{"compound": "intermetallic Y₃Zn₈", "space_group": "No. 71", "method": "r2SCAN meta-GGA", "resistivity times mean free path along worst axis [×10⁻¹⁶ Ω m²]": 15.5}